Computed values

Crystal & Space group & Functional & net spin moment [μB/atom] \\
\hline
hexagonal MgRh$_{6}$P$_{4}$ & P$\bar{6}$m2 & r2SCAN+rVV10 & 0.00 \\